| crystal | symmetry | method | result |
|---|---|---|---|
| orthorhombic Mn6Co5Ge | Cmmm | r²SCAN | modulus of rigidity (G) 100 GPa; modulus of elasticity in tension 227 GPa; Poisson ratio (ν) 0.14; density 7.96 g/cm³; bulk modulus B 103 GPa; universal anisotropy 0.89 |
| triclinic Na2BeSnF6 | P1 | HSE06 | calculated bandgap energy 5.62 eV |